DFT results

Crystal & Method & Result \\
\hline
TaSi2(0001)/Al(100), coincidence cell 4 & r²SCAN+rVV10 & work of separation W_sep 3.00 J/m2; shortest interatomic distance across the interface 2.46 Å; contact potential difference V_CPD 0.00533 eV \\
Y2SiO5(10-1)/SrZnO2(101) & r²SCAN+rVV10 & work of separation W_sep 1.13 J/m2; shortest interatomic distance across the interface 2.00 Å; interfacial dipole 1.84 eV \\